Crystal; Space group; System; Method; Atomic volume [Å³ per atom]
Zn3InN3; P2; -; r2SCAN; 12.9
C4Te6; No. 14; under 2 GPa; LDA; 22.7